| compound | symmetry | functional | result |
|---|---|---|---|
| hexagonal La$_{2}$O$_{2}$S | - | rVV10 | volume of the unit cell (Z = 1) 101.1 Å³ |
| BaCeN$_{2}$ | R$\bar{3}$m, no. 166 | r2SCAN | volume of the conventional unit cell (hexagonal axes) 224.6 Å³; number of atoms in the cell 12 |
| Ag2InGaTe4 | I-4 | PET-OMat-S (machine-learned potential) | cell volume 534.0 Å³; number of formula units Z 2; volume per atom 33.38 Å³ |
| Tb$_{2}$Cr$_{2}$C$_{3}$ | C2/m, no. 12 | r2SCAN | cell volume (Z = 2) 189.8 Å³ |
| W$_{4}$CuAl$_{3}$ | P3m1, no. 156 | r2SCAN+SOC | cell volume (Z = 1) 121.8 Å³ |
| galena (PbS) | Fm-3m | PET-OMat-S (machine-learned potential) | cell volume (Z = 4) 216.4 Å³; volume per atom 27.05 Å³ |
| Sr2BeAs2 | Cmc21 | PET-MAD-S 1.6 (machine-learned potential) | volume of the conventional unit cell (20 atoms) 534.1 Å³ |
| Li$_{2}$PtO$_{2}$ | Immm, no. 71 | r2SCAN | unit cell volume (10 atoms) 104.4 Å³ |
| TaNbO$_{5}$ | Pm, no. 6 | PET-OMAD-S (machine-learned potential) | unit cell volume (7 atoms) 96.41 Å³; volume per atom 13.77 Å³ |
| Sr2PO3F3 | Cc | r2SCAN | cell volume V (36 atoms) 506.5 Å³ |
| Ta$_{3}$W$_{13}$ | Amm2, no. 38 | PBEsol | volume of the unit cell 512.4 Å³; number of atoms in the cell 32; volume per atom 16.01 Å³ |
| B3 BeTe | - | PBEsol | conventional cell volume 176.3 Å³; number of formula units Z 4; volume per atom 22.04 Å³ |
| cubic Sr$_{3}$Al$_{2}$O$_{6}$ | - | r2SCAN+rVV10 | unit cell volume (Z = 24) 3936 Å³ |
| HfTi2O6 | C2 | PBE | volume of the conventional unit cell (Z = 2) 387.7 Å³ |
| LaGeO2Br | I4mm | r2SCAN | cell volume V 194.9 Å³; number of formula units Z 2; volume per atom 19.49 Å³ |
| Cu18In9Ga8SbO36 | P-3m1 | r2SCANh | volume of the unit cell (72 atoms) 896.4 Å³; volume per atom 12.45 Å³ |